Simulation summary

Compound  Space group  Case  Method  Remark  Result
AlVO4  C2/m  Al vacancy  r2SCAN with HSE06 band edges  further charges may be stable  zero-phonon line for electron capture in charge state +1 2.03 eV; Franck–Condon shift for electron capture at charge +1 0.76 eV; mean phonon energy ħω for electron capture at q = +1 67 meV; Huang–Rhys factor S (lower bound, electron capture, q = +1) 11.3; classical electron capture barrier for charge state +1 0.54 eV; photoluminescence peak energy for radiative recombination of a conduction-band electron with the defect in charge state +1 1.28 eV
orthorhombic PbUO₈Se₂  Pmc2₁  N-for-O substitution (N_O), 4c site (0.35, 0.35, 0.61)  r2SCAN with HSE06 band edges  -  zero-phonon line for electron capture in charge state 0 2.13 eV; Franck–Condon shift for electron capture at charge 0 1.02 eV; mean phonon energy ħω for electron capture at q = 0 48 meV; Huang–Rhys factor S (lower bound, electron capture, q = 0) 21.0; classical electron capture barrier for charge state 0 0.31 eV; photoluminescence peak energy for radiative recombination of a conduction-band electron with the defect in charge state 0 1.12 eV